DFT results

Q: What does DFT-r2SCAN give for CaLa₃GaSi₃ (Pmm2)?
A: The average Bader charge of Ca is 1.33 e, the average Bader charge of La is 1.24 e, the average Bader charge of Ga is -1.17 e and the average Bader charge of Si is -1.30 e.

Task: estimate the DFT-r2SCAN result for Rh₅CuAl₄ (P4/mmm).
Answer: average Bader charge of Rh -1.71 e, average Bader charge of Cu 0.17 e and average Bader charge of Al 2.10 e

Q: What does r²SCAN+rVV10 give for C₂H₈Br₂N₂Zn (Ima2)?
A: The average Bader charge of N is -1.16 e, the average Bader charge of H is 0.23 e, the average Bader charge of Zn is 1.10 e, the average Bader charge of C is 0.33 e and the average Bader charge of Br is -0.64 e.

Q: What does DFT-r2SCAN give for MoIrZn (P4mm)?
A: The average Bader charge of Mo is 0.75 e, the average Bader charge of Ir is -0.83 e and the average Bader charge of Zn is 0.08 e.

Q: What does DFT-r2SCAN give for V₁₃Mo₃ (Amm2)?
A: The average Bader charge of V is 0.24 e and the average Bader charge of Mo is -1.04 e.

Q: What does DFT-r2SCAN give for ordered Sr₀.₂₅Ca₀.₇₅Au (P4/mmm)?
A: The average Bader charge of Sr is 1.34 e, the average Bader charge of Ca is 1.39 e and the average Bader charge of Au is -1.38 e.

Task: estimate the DFT-r2SCAN result for UGeH (Cmcm).
Answer: average Bader charge of U 1.53 e, average Bader charge of Ge -0.89 e and average Bader charge of H -0.64 e

Q: What does r²SCAN+rVV10 give for C₁₄H₁₂F₂N₄S₂ (P1̄)?
A: The average Bader charge of C is 0.37 e, the average Bader charge of H is 0.07 e, the average Bader charge of N is -1.28 e, the average Bader charge of S is 0.20 e and the average Bader charge of F is -0.68 e.

Q: What does r²SCAN+rVV10 give for C₁₀H₁₈Al₂N₂O₁₂ (C2)?
A: The average Bader charge of N is -1.16 e, the average Bader charge of H is 0.28 e, the average Bader charge of Al is 2.59 e, the average Bader charge of C is 0.85 e and the average Bader charge of O is -1.36 e.

Task: estimate the r²SCAN+rVV10 result for Cs₃Hg₂Br₅Cl₂ (I4/mmm).
Answer: average Bader charge of Cs 0.87 e, average Bader charge of Hg 0.80 e, average Bader charge of Br -0.56 e and average Bader charge of Cl -0.69 e

Task: estimate the DFT-r2SCAN result for Co2Pd5Pt4 (P2/m).
Answer: average Bader charge of Co 0.61 e, average Bader charge of Pd 0.04 e and average Bader charge of Pt -0.35 e

Q: What does r²SCAN+rVV10 give for Cu2GeTe2Se (Cmc21)?
A: The average Bader charge of Cu is 0.26 e, the average Bader charge of Ge is 0.62 e, the average Bader charge of Te is -0.28 e and the average Bader charge of Se is -0.56 e.

Task: estimate the r²SCAN+rVV10 result for La₂YTe₃ (Immm).
Answer: average Bader charge of La 1.45 e, average Bader charge of Y 1.69 e and average Bader charge of Te -1.53 e

Q: What does r²SCAN+rVV10 give for Cs₂RhOCl₅ (Cmcm)?
A: The average Bader charge of Cs is 0.88 e, the average Bader charge of Rh is 1.38 e, the average Bader charge of O is -0.45 e and the average Bader charge of Cl is -0.54 e.

Q: What does DFT-r2SCAN give for Ni₂Cu (P3̄m1)?
A: The average Bader charge of Ni is -0.01 e and the average Bader charge of Cu is 0.02 e.

Task: estimate the r²SCAN+U result for Cr₂OCl₂ (Fddd).
Answer: average Bader charge of Cr 1.40 e, average Bader charge of O -1.36 e and average Bader charge of Cl -0.72 e

Q: What does r²SCAN+U give for CsKPuF₆ (P3̄1c)?
A: The average Bader charge of Cs is 0.95 e, the average Bader charge of K is 0.91 e, the average Bader charge of Pu is 2.72 e and the average Bader charge of F is -0.76 e.

Task: estimate the DFT-r2SCAN result for SrLaAuGe (F4̄3m).
Answer: average Bader charge of Sr 1.35 e, average Bader charge of La 1.50 e, average Bader charge of Au -1.25 e and average Bader charge of Ge -1.60 e

Q: What does DFT-r2SCAN give for ordered Ga₀.₇₅Al₀.₂₅P (P4̄3m)?
A: The average Bader charge of Ga is 0.91 e, the average Bader charge of Al is 2.19 e and the average Bader charge of P is -1.23 e.

Task: estimate the DFT-r2SCAN result for CuIn3 (Pnma).
Answer: average Bader charge of Cu -0.41 e and average Bader charge of In 0.14 e

Task: estimate the DFT-r2SCAN result for La₂InGa₂ (P4/mbm).
Answer: average Bader charge of La 1.31 e, average Bader charge of In -0.63 e and average Bader charge of Ga -0.99 e

Q: What does r²SCAN+U+rVV10 give for CrBr₂F₂ (Cmmm)?
A: The average Bader charge of Cr is 1.86 e, the average Bader charge of Br is -0.22 e and the average Bader charge of F is -0.71 e.

Q: What does DFT-r2SCAN give for CrNi2Rh5 (I4/mmm)?
A: The average Bader charge of Cr is 1.03 e, the average Bader charge of Ni is 0.18 e and the average Bader charge of Rh is -0.28 e.

Q: What does DFT-r2SCAN give for TaRhB₂ (Pnma)?
A: The average Bader charge of Ta is 1.63 e, the average Bader charge of Rh is -0.54 e and the average Bader charge of B is -0.55 e.

Q: What does DFT-r2SCAN give for Rb₃TlO₃ (C2/m)?
A: The average Bader charge of Rb is 0.82 e, the average Bader charge of Tl is 1.25 e and the average Bader charge of O is -1.24 e.

Task: estimate the r²SCAN+rVV10 result for C₉H₁₂BNO₄ (P2₁).
Answer: average Bader charge of C 0.12 e, average Bader charge of H 0.27 e, average Bader charge of B 2.29 e, average Bader charge of O -1.36 e and average Bader charge of N -1.16 e

Q: What does r²SCAN+rVV10 give for K₂Te₃ (Pnma)?
A: The average Bader charge of K is 0.80 e and the average Bader charge of Te is -0.53 e.

Task: estimate the DFT-r2SCAN result for La₂PdZn₃ (Fmmm).
Answer: average Bader charge of La 1.42 e, average Bader charge of Pd -1.21 e and average Bader charge of Zn -0.54 e

Task: estimate the DFT-r2SCAN result for BaPd₁₂Si₆ (R3̄m).
Answer: average Bader charge of Ba 1.40 e, average Bader charge of Pd -0.51 e and average Bader charge of Si 0.79 e

Task: estimate the DFT-r2SCAN result for rutile NbO₂.
Answer: average Bader charge of Nb 2.50 e and average Bader charge of O -1.25 e

Q: What does r²SCAN+rVV10 give for C₆H₈CdN₁₀S₂ (P2₁/c)?
A: The average Bader charge of Cd is 1.28 e, the average Bader charge of C is 0.88 e, the average Bader charge of N is -0.94 e, the average Bader charge of H is 0.31 e and the average Bader charge of S is 0.19 e.

Q: What does DFT-r2SCAN give for Pd₉Bi₂Sb (P4/mmm)?
A: The average Bader charge of Pd is -0.21 e, the average Bader charge of Bi is 0.63 e and the average Bader charge of Sb is 0.62 e.